Calculated properties

Formula  Symmetry  Functional  Calculated excess of the least direct gap over the band gap by G0W0 with spin-orbit coupling [eV]
Pb2ZrTiO6  I4mm  G0W0@r²SCAN (with r²SCAN's spin-orbit coupling added)  0.23
chalcopyrite AgAlSe₂  I-42d, No. 122  G0W0@r²SCAN (with r²SCAN's spin-orbit coupling added)  0.00